First-principles data

Ca2MgNP [P4/mmm]; optPBE-vdW; unit cell volume 94.73 Å³; number of atoms in the cell 5
NaLaO₃H₂ [P1̄]; HSE06; conventional cell volume (Z = 2) 166.0 Å³; volume per atom 11.86 Å³
Nb₃Te [Pm3̄n]; PET-OMAD-S (machine-learned potential); cell volume (8 atoms) 143.3 Å³
SrRuO3 [P63/mmc]; r2SCAN; unit cell volume (20 atoms) 252.6 Å³
ScMg₃ [P6₃/mmc]; PET-MAD-S 1.6 (machine-learned potential); volume of the conventional unit cell 183.0 Å³; number of atoms in the cell 8
CuLiGe [Fmmm]; r2SCAN; unit cell volume (24 atoms) 346.6 Å³
Ti8Zn [I4/mmm]; PET-OMat-S (machine-learned potential); volume of the conventional unit cell 305.0 Å³; number of atoms in the cell 18
PdMnCs₂Cl₆ [P4/mmm]; r2SCAN+U+rVV10; conventional cell volume (20 atoms) 511.2 Å³
Ag₂Pd₅Sb [I4/mmm]; PBEsol; conventional cell volume (Z = 2) 250.5 Å³
GeSb4S7 [C2/m]; vdW-DF-cx; cell volume V (Z = 2) 561.6 Å³
Sc₂SiTe₅ [P2/m]; r2SCAN+rVV10; cell volume V (48 atoms) 1457 Å³
Cr₆B [P4/mmm]; r2SCAN; unit cell volume 85.54 Å³; number of formula units Z 1; volume per atom 12.22 Å³